DFT results

r2SCAN+rVV10 gives HgMgSe₂ (space group R3m) a bulk modulus B of 51 GPa. r²SCAN predicts that BaNi₃Zn₂ (space group P6/mmm) (remark: metallic, and in good metals electrons carry most of the heat) has a Wiedemann–Franz estimate of κe at T = 300 K of 48 W m⁻¹ K⁻¹, a B/G of 2.12, a vl of 4.52 km/s, a transverse sound velocity of 2.43 km/s, an average sound velocity of 2.71 km/s, a Debye temperature (ΘD) of 319 K and a minimum lattice thermal conductivity of 0.82 W m⁻¹ K⁻¹.